First-principles data

Within r2SCAN, Pd5Te (space group C2/m) is found to have a Pd 4d projected DOS at the Fermi level (states/eV per Pd atom) of 0.43, a Te 5s projected DOS at the Fermi level (states/eV per Te atom) of 0.12 and a Te 5p projected DOS at the Fermi level (states/eV per Te atom) of 0.47.

rhombohedral NaScS2 (space group R-3m) was studied in r2SCAN, where its mean atoms-in-molecules (AIM) charge on Na equals 0.86 e, its mean atoms-in-molecules (AIM) charge on Sc equals 1.89 e and its mean atoms-in-molecules (AIM) charge on S equals -1.38 e.